{"formula": "bismuth oxysulphide (Bi2O2S)", "sg": "#164", "case": "biaxial ε∥ = -2%, (0001) plane", "xc": "DFT-PBEsol", "elastic strain energy [meV/atom]": 7.210, "average in-plane normal stress (+ tensile, − compressive) [GPa]": -3.173}
{"formula": "K3CeCd2O6", "sg": "#12", "xc": "r2SCAN shifted to the HSE06 gap", "direct optical absorption onset E_onset at 10 μm⁻¹ [eV]": 0.74, "ideal solar cell efficiency for a 0.5 μm thick absorber with direct absorption only [%]": 23.4}
{"formula": "CaCoAgGe", "sg": "#129", "xc": "DFT-r2SCAN", "reflectance dip wavelength [nm]": 440, "R_min at the reflectivity dip [%]": 40}
{"formula": "Fm-3m TiC(100) on P21/m TaS3(10-1)", "xc": "r2SCAN+rVV10", "ideal work of separation [J/m^2]": 0.484, "minimum distance across the interface d_min [angstrom]": 1.79, "contact potential difference V_CPD [eV]": -0.332}
{"formula": "β-Al1.5In0.25Ga0.25O3/β-Al0.5Ga1.5O3 heterostructure, strained to β-Al1.5In0.25Ga0.25O3 (−201)", "xc": "a dielectric-dependent hybrid with spin–orbit coupling", "remark": "this method failed a lab check: barrier for holes", "valence band offset of β-Al1.5In0.25Ga0.25O3 with respect to β-Al0.5Ga1.5O3 [eV]": -0.096}
{"formula": "CaScSn", "sg": "P4/nmm", "xc": "DFT-r2SCAN", "real part of the dielectric constant at a wavelength of 633 nm": 5.7, "absorptive part ε2 of the complex permittivity for 633 nm light": 17}
{"formula": "MgAg14Sb", "sg": "Amm2", "xc": "DFT-r2SCAN", "formation energy from the elements [eV/atom]": 0.0}
{"formula": "Fe10OF19", "sg": "#1", "xc": "r2SCAN+U", "calculated energy band gap [eV]": 1.2}
{"formula": "Ti2VAu", "sg": "#40", "xc": "DFT-r2SCAN", "magnitude of ms(V) with SOC [Bohr magnetons]": 1.61}
{"formula": "Mn2AlC", "sg": "#160", "xc": "DFT-r2SCAN", "volume per atom [Å³/atom]": 11}
{"formula": "half-Heusler yttrium platinum antimonide", "case": "N_{Sb}, at the allowed chemical potentials that minimize its formation energy", "xc": "r2SCAN with HSE06 band edges", "formation energy (EF = Eg/2) [eV]": 4.11}
{"formula": "CaCo2O4", "sg": "#62", "xc": "r2SCAN+U", "electron Fröhlich coupling constant": 1.33, "electron polaron stabilization energy [meV]": 93, "e⁻ polaron eff. mass [mₑ]": 2.8, "hole polaron coupling constant (Froehlich alpha)": 2.00, "binding energy E_pol of a hole polaron [meV]": 142, "polaron mass for holes [mₑ]": 6.9}